Compound, Space group, Theory, Result
orthorhombic Ba₃SiO, "Pnma, #62", r²SCAN with spin–orbit coupling, valence-band spin splitting Δv 0.00 meV; valence-band spin-splitting strength αv 0.00 eV Å; spin splitting ΔCB 0.00 meV; conduction-band spin-splitting coefficient α 0.00 eV Å
cubic MgRhPdGe, "F-43m, #216", DFT (r2SCAN), ⟨V_Bader⟩(Mg) 5.0 Å³; ⟨V_Bader⟩(Rh) 19.5 Å³; ⟨V_Bader⟩(Pd) 18.5 Å³; ⟨V_Bader⟩(Ge) 14.9 Å³